formula	space group	theory	result
6R-CaGe2	R-3m	SevenNet-0 (machine-learned potential)	cell volume V (hexagonal axes) 433.7 Å³; number of atoms in the cell 18
ZrTi4Mn	No. 2	DFT (r2SCAN)	unit-cell volume (Z = 1) 100.9 Å³
Lu2ZrO5	No. 15	DFT (r2SCAN)	unit cell volume (32 atoms) 438.1 Å³
BaRu2BP	No. 107	DFT-PBEsol	unit-cell volume 182.3 Å³; number of atoms in the cell 10